According to PET-MAD-S 1.6 (machine-learned potential), Ba2CaSnSe2S2 (P2/m, monoclinic) (remark: doubtful: the cell and its end members may not have kept one structure) has a mixing enthalpy with respect to P2/m Ba2CaSnSe4 and P2/m Ba2CaSnS4 of 13.13 meV per atom.

According to r²SCAN+rVV10, glassy Si36.2Al5.4O14N44.4 (remark: a learned potential made the glass; this method failed its lab check; its conductivities tend to be low) has a vibrational thermal conductivity at 600 K in the Allen–Feldman model of 1.72 W/(m K).

At the PBEsol level, the (100) surface plane of RbCaSb (P4/nmm, tetragonal) (10.7 Å slab) shows a γ_surf of 0.4 J m⁻².

At the r2SCAN level, magnesium metagermanate (P21/m, monoclinic) (under uniaxial strain of -1.5% in the [010] direction) shows a CBM effective mass of 0.39 mₑ.

According to r²SCAN+rVV10, Cs2(SeH)I (P21/m, monoclinic) has an electric field gradient V_zz at H of 1.69 ×10²¹ V/m², an electric field gradient asymmetry η at the hydrogen nucleus of 0.01, a modulus of the hydrogen nuclear quadrupole coupling e²Qq/h of 0.117 MHz, a highest zero-field quadrupole resonance frequency of the H nuclei of 0.088 MHz, an electric field gradient V_zz at Se of 43.4 ×10²¹ V/m² and an electric field gradient asymmetry η at the selenium nucleus of 0.01.

At the GW (G0W0 from HSE06) level, RbPbBi (P63mc, hexagonal) ((11-20) in-plane biaxial strain of +2%) shows a calculated band gap E_g of 0.5 eV.

According to r²SCAN with HSE06 band edges, a Hg vacancy (V_Hg) in Hg2(AsO4)F (C2/c, monoclinic) (8f site at (0.15, 0.39, 0.84)) has an unpaired electron count at charge +1 of 1, an unpaired electron count at charge 0 of 0.00, an unpaired electron count at charge -1 of 1 and an unpaired electron count at charge -2 of 0.00.

At the RPBE level, the (111) surface plane of PaAl3 (Pm-3m, cubic) shows a DFT-RPBE adsorption energy E_ads of O of -2.16 eV.

At the r2SCAN level, BaSn (Cmcm, orthorhombic) shows a vibrational Helmholtz free energy at 50 K of 14 meV per atom, a vibrational Helmholtz free energy at 100 K of 5 meV per atom, a vibrational Helmholtz free energy at 200 K of -29 meV per atom, a vibrational Helmholtz free energy at 298 K of -75 meV per atom, a vibrational Helmholtz free energy at 600 K of -260 meV per atom and a vibrational Helmholtz free energy at 1000 K of -565 meV per atom.

At the PBEsol level, A15 niobium-tin (Pm-3n, cubic) (under uniaxial strain of +1% in the [111] direction) (remark: without LO-TO splitting) shows a highest Γ-point phonon frequency of 209 cm⁻¹.

According to PET-OMat-S (machine-learned potential), rutile molybdenum dioxide has a lowest zone-center optical phonon frequency (negative if imaginary) of 167.3 cm⁻¹.

According to BLYP, Nb2CSb (R-3m, rhombohedral) has a N(E) within ~0.2 eV of E_F of 0.701 states/eV per atom and an average Fermi velocity of 4.048 10⁵ m/s.